Simulation summary

rhombohedral HfPd12Au6 (R-3) / r²SCAN / unit cell volume (hexagonal axes): 906.9 Å³ / number of atoms in the cell: 57 / volume per atom: 15.91 Å³
MgAl3 (Cmmm) / GGA-PBEsol / unit cell volume: 140.2 Å³ / number of atoms in the cell: 8
monoclinic Rb4Al2InGa3 (Cm) / PET-OMat-S (machine-learned potential) / unit cell volume: 656.1 Å³ / number of atoms in the cell: 20
hexagonal Ni2Si (P-62m) / r²SCAN / unit cell volume: 96.13 Å³ / number of atoms in the cell: 9 / volume per atom: 10.68 Å³
trigonal CaZn2P2 (P-3m1) / LAK / unit cell volume (Z = 1): 97.80 Å³
tetragonal NbTeF2 (P4/mmm) / GGA-PBEsol / unit cell volume: 87.93 Å³ / number of atoms in the cell: 4
tetragonal ordered Sn0.5Ge0.5Se (P4/mmm) / r²SCAN / unit cell volume (4 atoms): 99.29 Å³ / volume per atom: 24.82 Å³
rhombohedral Ba3ZnO4 (R-3c) / r2SCAN+rVV10 / unit cell volume (hexagonal axes): 882.7 Å³ / number of formula units Z: 6
CoZnSb6 (C2/m) / r2SCAN+rVV10 / unit cell volume (32 atoms): 812.5 Å³
In3AlP2As2 (C2) / LDA / unit cell volume: 398.8 Å³ / number of atoms in the cell: 16
monoclinic BaS2 (C2/c) / r2SCAN+D4 / unit cell volume (12 atoms): 352.9 Å³
tetragonal MgCdSn2P4 (I-4) / HSEsol / unit cell volume: 393.6 Å³ / number of atoms in the cell: 16
monoclinic Ni4Si3Ge (Pm) / GGA-PBE / unit cell volume: 100.9 Å³ / number of formula units Z: 1
orthorhombic K2LiScP2 (Ibam) / HSEsol / unit cell volume: 595.4 Å³ / number of atoms in the cell: 24
V2CSn MAX phase / SOGGA11 / unit cell volume (8 atoms): 113.7 Å³
tetragonal RbKSn2Sb2 (P4mm) / GGA-PBEsol / unit cell volume: 226.8 Å³ / number of formula units Z: 1
hcp Rh (P63/mmc) / GGA-PBE / unit cell volume: 28.20 Å³ / number of atoms in the cell: 2 / volume per atom: 14.10 Å³
rhombohedral SnP3 (R-3m) / optB86b-vdW / unit cell volume (hexagonal axes): 503.8 Å³ / number of formula units Z: 6 / volume per atom: 20.99 Å³
rhombohedral Hf2InC (R-3m) / MACE-MPA-0 (machine-learned potential) / unit cell volume (hexagonal axes): 213.7 Å³ / number of atoms in the cell: 12
tetragonal Rb2CuFeCl6 (I4/mmm) / r2SCAN+U+rVV10 / unit cell volume: 474.4 Å³ / number of formula units Z: 2
monoclinic Hf4ZrC2N3 (C2/m) / r²SCAN / unit cell volume: 241.5 Å³ / number of atoms in the cell: 20
orthorhombic Tl2GeO3 (Cmc2_1) / r2SCAN+rVV10 / unit cell volume: 426.5 Å³ / number of atoms in the cell: 24
PdGa3 (Cmcm) / PET-OMat-S (machine-learned potential) / unit cell volume (Z = 4): 286.9 Å³
orthorhombic B3Al4As6Sb (Imm2) / r²SCAN / unit cell volume (28 atoms): 546.1 Å³